Cd5ZnS4Se2 (Pmm2, orthorhombic)
functional: LDA
heat of formation: -0.6 eV/atom

Ga4O3(BO3)2 (C2/m)
functional: r²SCAN
heat of formation: -2.2 eV/atom

La2BeO4 (Pnma, orthorhombic)
functional: r²SCAN
heat of formation: -3.4 eV/atom

SrCaNiWO6 (Pc, monoclinic)
functional: r2SCAN+U
heat of formation: -2.6 eV/atom